DFT results

orthorhombic BiPd4As3 [Imm2, No. 44] by r²SCAN → nearest-neighbour Pd–As distance 2.45 Å, nearest-neighbour Pd–Bi distance 2.96 Å